First-principles data

MgZnAl4O8 [R-3m] by r2SCAN → magnetization M 0.00 μ_B/atom
PuMnAl2 [Cmcm] by r2SCAN → magnetization M 0.74 μ_B/atom